Computed values

compound  space group  system  theory  result
orthorhombic Mn3Pd5  #65  neutral palladium vacancy, site 2b at 0.5 0 0, Pd-rich  r²SCAN  defect formation enthalpy ΔH_f 1.61 eV
InHf3F15  R-3c  -  r²SCAN  E_above_hull 0.0 meV per atom; cohesive energy 5.64 eV atom⁻¹; calculated density 6.67 g/cc; formation enthalpy with spin-orbit coupling -3.811 eV atom⁻¹